DFT results

HfFe6Ge6-type LuV$_6$Sn$_6$ by PBEsol with spin–orbit coupling → plasma energy ħω_p along a 1.9 eV, Drude plasma energy ħω_p in the c direction 1.4 eV
CaMgAu$_5$ in I$\bar{4}$m2 by PBEsol with spin–orbit coupling → plasma frequency 4.6 eV, r.m.s. band velocity at the Fermi level 0.66 ×10⁶ m/s, ω$_{log}$ 8.7 meV, λ-weighted rms phonon frequency √⟨ω²⟩ 12 meV, EPC constant λ × second moment of the phonon energy ⟨ω²⟩ 46 meV², median phonon energy weighted by α²F(ω)/ω 8.4 meV
ordered W$_{0.75}$Mo$_{0.25}$ in I4/mmm by r²SCAN → plasma energy ħω_p along a 7.5 eV, Drude plasma energy ħω_p in the c direction 7.5 eV
HfAuGa in P$\bar{6}$m2 by PBEsol with spin–orbit coupling → plasma frequency 2.6 eV, r.m.s. band velocity at the Fermi level 0.37 ×10⁶ m/s, ω$_{log}$ 11 meV, λ-weighted rms phonon frequency √⟨ω²⟩ 13 meV, EPC constant λ × second moment of the phonon energy ⟨ω²⟩ 49 meV², median phonon energy weighted by α²F(ω)/ω 11 meV
Li3Hg in Fm-3m by PBEsol with spin–orbit coupling → plasma frequency 6.3 eV, r.m.s. band velocity at the Fermi level 0.78 ×10⁶ m/s, sum of the spin-up and spin-down DOS at the Fermi energy 0.42 per eV per atom, electron-phonon interaction constant λ$_{el}$-ph 0.73, transport EPC parameter 0.78, phonon energy ħω where cumulative λ$_{tr}$(ω) reaches λ$_{tr}$/2 5.4 meV
ThRh$_2$B$_2$C in I4/mmm by PBEsol with spin–orbit coupling → plasma frequency 4.3 eV, r.m.s. band velocity at the Fermi level 0.68 ×10⁶ m/s, sum of the spin-up and spin-down DOS at the Fermi energy 0.19 per eV per atom, electron-phonon interaction constant λ$_{el}$-ph 0.24, transport EPC parameter 0.24, phonon energy ħω where cumulative λ$_{tr}$(ω) reaches λ$_{tr}$/2 20 meV
BaIrGe$_3$ in I4mm by PBEsol with spin–orbit coupling → plasma energy ħω_p along a 3.5 eV, Drude plasma energy ħω_p in the c direction 4.3 eV
Hf$_4$BiAsP$_2$ in P$\bar{6}$m2 by PBEsol with spin–orbit coupling → plasma frequency 2.1 eV, r.m.s. band velocity at the Fermi level 0.38 ×10⁶ m/s, ω$_{log}$ 14 meV, λ-weighted rms phonon frequency √⟨ω²⟩ 21 meV, EPC constant λ × second moment of the phonon energy ⟨ω²⟩ 67 meV², median phonon energy weighted by α²F(ω)/ω 14 meV
YNi$_2$Al$_3$ in P6/mmm by r²SCAN → plasma frequency 4.0 eV, r.m.s. band velocity at the Fermi level 0.50 ×10⁶ m/s, ω$_{log}$ 22 meV, λ-weighted rms phonon frequency √⟨ω²⟩ 26 meV, EPC constant λ × second moment of the phonon energy ⟨ω²⟩ 160 meV², median phonon energy weighted by α²F(ω)/ω 21 meV
Au$_2$Bi in Fd$\bar{3}$m by r²SCAN → plasma frequency 4.4 eV, r.m.s. band velocity at the Fermi level 0.87 ×10⁶ m/s, ω$_{log}$ 3.7 meV, λ-weighted rms phonon frequency √⟨ω²⟩ 4.8 meV, EPC constant λ × second moment of the phonon energy ⟨ω²⟩ 25 meV², median phonon energy weighted by α²F(ω)/ω 3.4 meV
LaCuSi in P6$_3$/mmc by r²SCAN → plasma frequency 2.4 eV, r.m.s. band velocity at the Fermi level 0.40 ×10⁶ m/s, sum of the spin-up and spin-down DOS at the Fermi energy 0.28 per eV per atom, electron-phonon interaction constant λ$_{el}$-ph 0.23, transport EPC parameter 0.24, phonon energy ħω where cumulative λ$_{tr}$(ω) reaches λ$_{tr}$/2 16 meV
Pd$_2$Sn in Pnma by PBEsol with spin–orbit coupling → plasma frequency 4.7 eV, r.m.s. band velocity at the Fermi level 0.60 ×10⁶ m/s, sum of the spin-up and spin-down DOS at the Fermi energy 0.39 per eV per atom, electron-phonon interaction constant λ$_{el}$-ph 0.35, transport EPC parameter 0.37, phonon energy ħω where cumulative λ$_{tr}$(ω) reaches λ$_{tr}$/2 9.4 meV
half-Heusler MnIrSb in F$\bar{4}$3m by GGA-PBEsol → majority-spin plasma energy 3.6 eV, density of states at the Fermi energy in the majority spin channel 0.38 per eV per atom, electron-phonon coupling strength in the majority-spin channel 0.54, transport e-ph coupling strength of majority-spin electrons 0.58, spin-resolved plasma frequency (minority channel) 0.20 eV, minority-spin density of states at the Fermi level 0.032 per eV per atom
MnGaGe in P4/nmm by GGA-PBEsol → plasma energy ħω_p per spin 2.3 eV, density of states at the Fermi level per spin 0.35 per eV per atom, λ$_e$-ph (spin-up and spin-down carriers, each) 0.75, λ$_{tr}$ (each spin) 0.86